1. rhombohedral BaLaNO (space group R3m, rhombohedral), (10-10) in-plane biaxial strain of +1.5%, no out-of-plane cell relaxation: HSE average nearest-neighbor distance ⟨dNN⟩ 2.600 angstrom, smallest first-neighbour distance of oxygen 2.710 angstrom, d_max from O to its first coordination shell 2.786 angstrom
2. Tl2ZrBr5I (space group I4mm), on the lattice of Cs2ZrBr5I: HSE average nearest-neighbor distance ⟨dNN⟩ 2.827 angstrom, mean bond length between the Tl site and its 12 nearest neighbours 4.043 angstrom
3. Mg6RhPt5 (space group Cmmm), -4.5% uniaxial strain along [010], other dimensions held: r²SCAN average nearest-neighbor distance ⟨dNN⟩ 2.619 angstrom, smallest first-neighbour distance of magnesium 2.609 angstrom, d_max from Mg to its first coordination shell 3.300 angstrom
4. hexagonal Hf2S (dihafnium sulfide) (space group P6_3/mmc, hexagonal), +0.75% shear deformation between [0001] and [11-20]: r²SCAN average nearest-neighbor distance ⟨dNN⟩ 2.620 angstrom, smallest first-neighbour distance of hafnium 2.620 angstrom, d_max from Hf to its first coordination shell 2.635 angstrom
5. cubic Mn3Si (trimanganese silicide) (space group Fm-3m, cubic), [111] axis strained by +1%, remaining dimensions unchanged: GGA-PBEsol (remark: doubtful) average nearest-neighbor distance ⟨dNN⟩ 2.413 angstrom, smallest first-neighbour distance of manganese 2.413 angstrom, d_max from Mn to its first coordination shell 2.435 angstrom
6. trigonal Mn2Pt5Co (space group P3m1, trigonal), (0001) in-plane biaxial strain of +3%, no out-of-plane cell relaxation: GGA-PBEsol average nearest-neighbor distance ⟨dNN⟩ 2.640 angstrom, smallest first-neighbour distance of cobalt 2.526 angstrom, d_max from Co to its first coordination shell 2.815 angstrom
7. triclinic Sr8Sn3GeP8 (space group P1, triclinic), in the unit cell of Ba8Sn3GeP8: GGA-PBEsol average nearest-neighbor distance ⟨dNN⟩ 2.740 angstrom, average Sr-site bond length (first coordination sphere) 3.400 angstrom
8. cubic Ti4N (space group Pm-3m, cubic), in the unit cell of Zr4N: r²SCAN average nearest-neighbor distance ⟨dNN⟩ 2.469 angstrom, average Ti-site bond length (first coordination sphere) 2.909 angstrom
9. gamma′-TaCo3, (001) in-plane biaxial strain of +1.5%, no out-of-plane cell relaxation: r²SCAN average nearest-neighbor distance ⟨dNN⟩ 2.565 angstrom, smallest first-neighbour distance of cobalt 2.565 angstrom, d_max from Co to its first coordination shell 2.584 angstrom
10. trigonal Cs2MoI3Br3 (space group P-3m1, trigonal), (0001) in-plane biaxial strain of +2%, no out-of-plane cell relaxation: r²SCAN average nearest-neighbor distance ⟨dNN⟩ 2.952 angstrom, smallest first-neighbour distance of iodine 2.778 angstrom, d_max from I to its first coordination shell 2.778 angstrom
11. orthorhombic Ni3Al2 (space group Fdd2, orthorhombic), (100) surface, 4.2-Å-thick slab: r²SCAN average nearest-neighbor distance ⟨dNN⟩ 2.343 angstrom, slab thickness between the outermost nuclei 2.396 angstrom, min. internuclear distance 2.325 angstrom
12. Fe2Co3, (0001) film, about 10 Å thick ({111} on the underlying cubic axes), with Ru for the outermost Fe: GGA-PBEsol average nearest-neighbor distance ⟨dNN⟩ 2.445 angstrom, vertical height h between the lowest and highest atoms 8.143 angstrom, minimum distance d_min from a substitution site to any atom in the rest of the slab 2.521 angstrom